Task: estimate the r²SCAN+D4 result for Cl<sub>2</sub>STh (space group Pnma).
Answer: conventional cell volume 385.9 Å³ and number of atoms in the cell 16

Task: estimate the PBEsol result for GeO<sub>8</sub>Sn<sub>2</sub>Zn<sub>2</sub> (space group C2/m).
Answer: cell volume V 338.3 Å³ and number of atoms in the cell 26

Task: estimate the r²SCAN+rVV10 result for β′-As2Te3 (space group P21/m).
Answer: cell volume 1145 Å³ and number of atoms in the cell 40

Q: What does r2SCAN give for the Nb-Mo-Mn compound Nb<sub>6</sub>MoMn (space group Fmmm)?
A: The conventional cell volume (32 atoms) is 535.1 Å³.

Task: estimate the LDA result for AsBiSe<sub>2</sub>Te (space group R3m).
Answer: unit cell volume (hexagonal axes, Z = 3) 392.9 Å³

Q: What does SevenNet-0 (machine-learned potential) give for SrCaZn4Al4N8 (space group P1)?
A: The unit cell volume (18 atoms) is 218.0 Å³.

Q: What does SevenNet-l3i5 (machine-learned potential) give for HfZr<sub>2</sub>Ti<sub>2</sub>N<sub>5</sub> (hafnium zirconium titanium nitride) (space group R-3m)?
A: The conventional cell volume (hexagonal axes, 30 atoms) is 335.4 Å³.

Task: estimate the r2SCAN result for the Ta-Nb-Re compound Ta<sub>4</sub>NbRe<sub>5</sub> (space group R-3m).
Answer: cell volume V (hexagonal axes) 486.0 Å³ and number of formula units Z 3